First-principles data

We ran MACE-MPA-0 (machine-learned potential) on rhombohedral Ti₂Ta₂Ru₃Cu in #160 and found that its volume of the conventional unit cell (hexagonal axes) is 364.2 Å³ and its number of formula units Z is 3. When orthorhombic ordered PtGe₀.₅Si₀.₅ in #31 is calculated with PW91, the volume of the conventional unit cell (8 atoms) is 130.8 Å³ and the volume per atom is 16.35 Å³. We ran PET-MAD-S 1.6 (machine-learned potential) on La2W in I4/mmm and found that its volume of the conventional unit cell (Z = 2) is 167.5 Å³. When hexagonal MoPt₃Co₂ in #187 is calculated with r2SCAN meta-GGA, the volume of the conventional unit cell (6 atoms) is 84.49 Å³. When double perovskite Ca₂FeMoO₆ is calculated with PET-OMat-S (machine-learned potential), the volume of the conventional unit cell (Z = 2) is 241.4 Å³ and the volume per atom is 12.07 Å³. When 3R-WS₂ is calculated with DFT-LDA, the volume of the conventional unit cell (hexagonal axes) is 152.0 Å³ and the number of atoms in the cell is 9. We ran BEEF-vdW on Ca2Nb4Ir3Pt in Amm2 and found that its volume of the conventional unit cell (Z = 2) is 424.9 Å³ and its volume per atom is 21.25 Å³. When orthorhombic GeSe in #58 is calculated with r2SCAN+D4, the volume of the conventional unit cell is 581.0 Å³ and the number of formula units Z is 12.